compound, symmetry, case, theory, remark, result
La3Ru2Pb3, C2/m, -, WC, -, density of states within about 0.2 eV of the Fermi level 0.619 states/eV per atom
C2H12Cl4N4O2OsS2, P-4, -, r2SCAN+rVV10, -, field gradient Vzz (O) -12.6 ×10²¹ V/m²; field gradient's asymmetry (O) 0.90; quadrupole coupling size (O) 7.78 MHz; highest NQR line (O) 2.09 MHz
RbAg(SO4)2, C2/m, -, r2SCAN shifted to the HSE06 gap, -, refractive index at 589 nm (at 15° from a) 1.80; refractive index at 589 nm (at 12° from c) 1.76; refractive index at 589 nm (along b) 5.03
PbFeNpO6, P-31c, -, r2SCAN+U, -, electron mass (in the ab plane) 48 m_e; electron mass (along c) 43 m_e
Sr2Mg2Pd2Sn3Ge, C2, -, HISS, -, volume 24 Å³/atom
CsPuBr6, R-3m, -, r2SCAN+U, -, quadrupole coupling size (Br) 158 MHz; highest NQR line (Br) 79.4 MHz
Zr4AlC2S, P-6m2, -, r2SCAN, -, resistivity rise at 300 K 0.39 % per K; resistivity at 77 K 3.5 μΩ cm; resistivity of 8nm wire along best of three axes at 300 K 39 μΩ cm; current weighted mean free path at 300 K 12 nm; Drude lifetime at 300 K 21 fs; electronic thermal conductivity by Wiedemann Franz at 300 K 27 W/(m K)
VRu3, Pmm2, 99Ru Mössbauer spectroscopy, r2SCAN, -, mean isomer shift against Ru metal 0.08 mm/s
Na2BSO4F3, P-1, -, r2SCAN, -, highest phonon frequency 1291 cm-1; highest longitudinal phonon frequency at gamma 1291 cm-1; mean phonon frequency 465 cm-1; Debye temperature of the mean phonon frequency 893 K; widest phonon gap 179 cm-1; zero point energy 86.5 meV/atom
amorphous La2Hf2O7, -, "F on O's site, mean over sites, Fermi level at the valence band's top, against F2 molecules and O2 molecules", HSE06, this method failed its lab check; a learned potential made the glass; the carrier often lies away from the defect, formation energy (charge 0) 0.67 eV; formation energy (charge -1) 5.21 eV
Gd4TiO4Te4, C2/m, -, r2SCAN, -, "sizes of spin moments (with spin-orbit coupling, Gd) 6.82 μB; net spin moment (with spin-orbit coupling) 0.11 μB per formula unit"
Eu3B2S6, C2/c, -, r2SCAN, -, electron effective mass 0.59 m_e